DFT results

Compound; Symmetry; System; Method; Density of states within about 0.2 eV of the Fermi level [states/eV per atom]
PdCoNiAuIn6; Pm; biaxially strained by +3% in the (001) plane, cell otherwise fixed; TM; 0.381